Crystal  Symmetry  Case  Theory  Remark  Result
triclinic C20H28Cu3N4O16  No. 2  -  HSE06 hybrid DFT  -  theoretical band gap 4.00 eV
cubic Hf3InN  No. 221  -  PET-OMAD-S (machine-learned potential)  -  polycrystalline P-wave velocity 4.142 km/s; isotropic aggregate VS 2.057 km/s; ΘD (elastic) 266.2 K
orthorhombic CsHgPdF5  No. 74  -  r2SCAN meta-GGA  -  me* (DOS) 1.5 m_e; effective density of states for electrons at T = 300 K 4.6e+19 cm⁻³; spacing of the two lowest CBs 0.07 eV; hole mass 1.6 m_e; density of states effective mass of holes 3.9 m_e; valence band effective density of states Nv at 300 K 2e+20 cm⁻³
cubic ThB6  No. 221  holes  r2SCAN with spin–orbit coupling  The undoped crystal's own electrons and holes change the coefficient by 10 μV/K or more up to 10²¹ per cm³ at 300 K, up to 10²¹ at 600 K and up to 10²¹ at 900 K, and the second set's often at heavier doping and lower temperature too. Those values, of which some even have their sign reversed, hang on the overlap, and on giving electrons and holes the same relaxation time. r2SCAN can close a real gap  S at carrier concentration 1e+18 cm⁻³ and T = 300 K -1 μV/K; S at carrier concentration 1e+19 cm⁻³ and T = 300 K -1 μV/K; S at carrier concentration 1e+20 cm⁻³ and T = 300 K -1 μV/K; S at carrier concentration 1e+21 cm⁻³ and T = 300 K -1 μV/K
(110) L21 UAu2In surface  -  terminated by UAu2In over UAu2In  r2SCAN meta-GGA  -  mean of the two principal surface stresses (tension positive) 1.7 N/m
monoclinic TeSe2  No. 5  holes  r2SCAN with spin–orbit coupling  The undoped crystal's own electrons and holes change the coefficient by 10 μV/K or more up to 10¹⁹ per cm³ at 900 K, and the second set's often at heavier doping and lower temperature too. Those values hang on the gap, and on giving electrons and holes the same relaxation time. r2SCAN usually makes a gap too narrow. HSE06 gives these bands a gap of 1.05 eV  S at carrier concentration 1e+18 cm⁻³ and T = 900 K 236 μV/K; S at carrier concentration 1e+19 cm⁻³ and T = 900 K 485 μV/K; S at carrier concentration 1e+20 cm⁻³ and T = 900 K 310 μV/K; S at carrier concentration 1e+21 cm⁻³ and T = 900 K 128 μV/K
orthorhombic Cs2HgClBr3  No. 71  +1% biaxial strain in the (100) plane  DD-r2SCANH  -  theoretical band gap 3.39 eV
rhombohedral SrTi4(AsO4)6  No. 148  -  r2SCAN meta-GGA  -  vibrational contribution to the free energy at 50 K 76 meV atom⁻¹; vibrational contribution to the free energy at 100 K 75 meV atom⁻¹; vibrational contribution to the free energy at 200 K 65 meV atom⁻¹; vibrational contribution to the free energy at 298 K 49 meV atom⁻¹; vibrational contribution to the free energy at 600 K -34 meV atom⁻¹; vibrational contribution to the free energy at 1000 K -198 meV atom⁻¹
monoclinic Sb2AsSe2  No. 12  neutral Se vacancy, site 4i at 0.33 0 0.42, Se-rich  r2SCAN+rVV10  -  unrelaxed defect formation energy 1.88 eV; total magnetic moment change ΔM 0.0 μ_B
FeGa5  I4/mcm  In substituting for Ga (2-fold site), 1 in 20  DFT (PBEsol)  doubtful  spin polarization around the Fermi energy -17.45 %; total spin moment per cell 2.213 μ_B; maximum spin magnetic moment on a single atom 0.789 μ_B
rhombohedral ScTi3Fe8  No. 160  -  r2SCAN meta-GGA  -  net magnetization 0.96 T; spin polarisation at the Fermi level -14 %
cubic Nb6CrGa  No. 200  -  r2SCAN meta-GGA  -  distance between nearest niobium atoms 2.53 Å; NN Nb–Cr separation 2.87 Å; NN Nb–Ga separation 2.90 Å